{"compound": "MgZnPb₂As₄", "space_group": "I4̄, #82", "method": "vdW-DF3-opt1", "unit cell volume [Å³]": 446.3, "number of formula units Z": 2}
{"compound": "zirconium orthogermanate (ZrGeO₄)", "space_group": "C2/m, #12", "method": "MACE-MPA-0 (machine-learned potential)", "unit cell volume [Å³]": 323.1, "number of atoms in the cell": 24, "volume per atom [Å³]": 13.46}
{"compound": "calcium chromite (CaCr₂O₄)", "space_group": "P2/c, #13", "method": "r2SCAN+U", "unit cell volume [Å³]": 163.5, "number of formula units Z": 2}
{"compound": "copper(II) hydroxyfluoride (Cu(OH)F)", "space_group": "Cc, #9", "method": "r2SCAN+rVV10", "unit cell volume [Å³]": 157.1, "number of atoms in the cell": 16, "volume per atom [Å³]": 9.820}
{"compound": "Ho₃GaO₆", "space_group": "Cmc2₁, #36", "method": "hybrid DFT (HSE06)", "cell volume V (Z = 4) [Å³]": 519.6}
{"compound": "monoclinic lithium metavanadate", "space_group": "C2/c, #15", "method": "DFT (r2SCAN)", "conventional cell volume (40 atoms) [Å³]": 464.8}
{"compound": "trinickel tellurate (Ni₃TeO₆)", "space_group": "R3, #146", "method": "DFT (r2SCAN)", "cell volume V (hexagonal axes, 30 atoms) [Å³]": 309.9}
{"compound": "Rb3Na3CaBr8", "space_group": "R-3m", "method": "r2SCAN+rVV10", "cell volume (hexagonal axes, Z = 3) [Å³]": 1519, "volume per atom [Å³]": 33.76}
{"compound": "copper(I) tetrathiophosphate (Cu₃PS₄)", "space_group": "Pmn2₁, #31", "method": "DFT (PBE)", "conventional cell volume [Å³]": 281.8, "number of formula units Z": 2}
{"compound": "HfPbO4", "space_group": "Pmmm", "method": "DFT (r2SCAN)", "unit cell volume (12 atoms) [Å³]": 158.6}
{"compound": "SnW2Se8", "space_group": "P-3m1", "method": "rev-vdW-DF2", "unit cell volume (11 atoms) [Å³]": 324.5, "volume per atom [Å³]": 29.50}
{"compound": "half-Heusler HfPtGe", "method": "DFT (r2SCAN)", "unit-cell volume [Å³]": 230.3, "number of formula units Z": 4, "volume per atom [Å³]": 19.19}
{"compound": "BiCu₁₅MgZn₈Ge₇S₃₂", "space_group": "P4̄, #81", "method": "r2SCANh", "unit cell volume (Z = 1) [Å³]": 1220, "volume per atom [Å³]": 19.06}
{"compound": "PbSiI₆", "space_group": "C2, #5", "method": "PBE+D3(BJ)", "unit cell volume (16 atoms) [Å³]": 626.7}
{"compound": "NbWSi4", "space_group": "P-1", "method": "DFT (r2SCAN)", "unit cell volume [Å³]": 83.99, "number of formula units Z": 1}
{"compound": "WMo₃Se₈", "space_group": "Pmm2, #25", "method": "rev-vdW-DF2", "unit cell volume (12 atoms) [Å³]": 252.5}